With HSE06+D3, we obtain for GeSb2I2 (R-3m) a cell volume V (hexagonal axes) of 493.8 Å³ and a number of atoms in the cell of 15.
Calculations on Ca2AgTaO6 (P21/m) with r2SCAN yield a unit cell volume (Z = 2) of 257.6 Å³.
With r2SCAN, we obtain for trigonal W2CuSn (P3) a unit-cell volume of 1547 Å³ and a number of atoms in the cell of 80.
Calculations on Pd2Au2Al (I4/mmm) with SevenNet-0 (machine-learned potential) yield a volume of the conventional unit cell (10 atoms) of 160.8 Å³.
Calculations on InGaNAs (P3m1) with MACE-MPA-0 (machine-learned potential) yield a unit-cell volume of 78.08 Å³, a number of atoms in the cell of 4 and a volume per atom of 19.52 Å³.
Calculations on cubic CoBe4Al (F-43m) with r2SCAN yield a conventional cell volume of 209.3 Å³ and a number of atoms in the cell of 24.
With r2SCAN+rVV10, we obtain for tetragonal BaTcCl6 (I-4) a volume of the conventional unit cell of 439.7 Å³ and a number of atoms in the cell of 16.
With HISS, we obtain for monoclinic BaNb2O6 (C2/m) a unit-cell volume of 278.9 Å³ and a number of formula units Z of 2.
With PET-OMAD-S+D3(BJ) (machine-learned potential), we obtain for monoclinic Cd3Se2S (Cc) a conventional cell volume of 626.9 Å³ and a number of atoms in the cell of 24.
With r2SCAN+rVV10, we obtain for monoclinic Pb2PtI6 (P21/c) a volume of the unit cell of 647.6 Å³ and a number of atoms in the cell of 18.
Calculations on O3-NaNiO2 (R-3m) with r2SCAN yield a volume of the unit cell (hexagonal axes) of 116.6 Å³ and a number of formula units Z of 3.
With LDA, we obtain for anatase-type ZrO2 (I41/amd) a volume of the unit cell of 164.5 Å³, a number of atoms in the cell of 12 and a volume per atom of 13.71 Å³.
With r2SCAN, we obtain for tetragonal Ni6InPb (P4/mmm) a cell volume V of 104.0 Å³ and a number of formula units Z of 1.
Calculations on trigonal ScMgIr2Ga2 (P-3m1) with r2SCAN yield a cell volume V of 94.62 Å³ and a number of formula units Z of 1.
With MACE-MPA-0 (machine-learned potential), we obtain for SnGe3O8 (C2/m) a cell volume V of 249.7 Å³ and a number of formula units Z of 2.
With PET-MAD-S 1.6 (machine-learned potential), we obtain for monoclinic Ga4B2N3Sb3 (Cm) a cell volume V (24 atoms) of 407.6 Å³ and a volume per atom of 16.99 Å³.
Calculations on tetragonal MoWO6 (P4/n) with r2SCAN yield a cell volume V (16 atoms) of 217.0 Å³.
Calculations on cubic PdAsSe (P213) with r2SCAN yield a cell volume V (12 atoms) of 231.8 Å³.
With SevenNet-0 (machine-learned potential), we obtain for orthorhombic Ga3PAsSb (Cmc21) a unit cell volume (Z = 4) of 587.3 Å³.
With r2SCAN, we obtain for orthorhombic Ti6WZn5 (Cmmm) a unit cell volume of 369.8 Å³ and a number of formula units Z of 2.
With MACE-MPA-0 (machine-learned potential), we obtain for ZnCdAl4O8 (C2/m) a conventional cell volume of 290.8 Å³ and a number of formula units Z of 2.
With r2SCAN+SOC, we obtain for cubic AuCu4In (F-43m) a unit cell volume (24 atoms) of 335.7 Å³.
With PBE+D4, we obtain for orthorhombic Cd3ZnS2Te2 (Cmm2) a volume of the unit cell of 452.0 Å³ and a number of formula units Z of 2.
Calculations on orthorhombic Co2Ge3SbO12 (Cmm2) with r2SCAN+U yield a cell volume V of 343.4 Å³ and a number of atoms in the cell of 36.
With PBE, we obtain for Ti2NbCN2 (P3m1) a unit cell volume of 61.09 Å³ and a number of formula units Z of 1.
Calculations on Pb4CdS5 (I4) with PBEsol yield a unit cell volume (20 atoms) of 491.8 Å³.
Calculations on W5Ta (Cmmm) with EAM (force field) yield a cell volume (Z = 2) of 193.7 Å³.
Calculations on orthorhombic Li2BeO2 (Ibam) with r2SCAN yield a conventional cell volume of 155.0 Å³ and a number of formula units Z of 4.
With rev-vdW-DF2, we obtain for Sr2Ca2IBr7 (Cm) a conventional cell volume of 853.8 Å³ and a number of atoms in the cell of 24.
Calculations on trigonal InGa2Al3P6 (P3m1) with HSE06 yield a volume of the unit cell of 254.8 Å³ and a number of atoms in the cell of 12.
Calculations on tetragonal Mg3Sb2As4 (I4122) with r2SCAN+rVV10 yield a conventional cell volume of 943.6 Å³ and a number of formula units Z of 4.
With r2SCAN+D3(BJ), we obtain for monoclinic NbSe2Br2 (C2/m) a volume of the conventional unit cell of 514.5 Å³ and a number of formula units Z of 4.